crystal  symmetry  method  remark  net magnetic moment [μB per formula unit]
Al$_{5}$Rh$_{4}$Ti  P4/mmm  DFT-r2SCAN  -  0.00
CdAg$_{2}$GeSe$_{4}$  I$\bar{4}$  DFT-r2SCAN  -  0.00
NiCuPt$_{10}$  Imm2  DFT-HSE06  another spin order may be lower  5.91
Zn$_{2}$Ag$_{2}$Lu$_{3}$  I4/mmm  DFT-r2SCAN  -  0.00
RuMn$_{3}$Y$_{2}$  P6$_{3}$/mmc  DFT-r2SCAN  -  0.00
Ta$_{2}$HfSb  Cmcm  DFT-PBEsol  -  0.00
FeVZr  Imma  DFT-r2SCAN  -  0.46
MnVSr$_{2}$O$_{6}$  P4/mmm  DFT-PBEsol  another spin order may be lower  2.81
Cd$_{3}$HgO$_{4}$  Cmmm  DFT-r2SCAN  -  0.00
AgMgInSe3  Cm  r²SCAN+rVV10  -  0.00
Ca$_{7}$Li$_{8}$Rb$_{2}$B$_{54}$F$_{8}$  P4mm  r²SCAN+rVV10  -  0.00
AuRaH$_{2}$  I4/mcm  DFT-r2SCAN  -  0.00
Co$_{4}$Cu  I4/m  DFT-PBEsol  -  6.38
orthorhombic inverse perovskite Ca$_{3}$GeO  Pnma  DFT-r2SCAN  -  0.00
Ga$_{2}$Ba$_{2}$I  P6$_{3}$/mmc  r²SCAN+rVV10  -  0.00
AuSc7Hf16N16  Fmmm  DFT-r2SCAN  -  0.00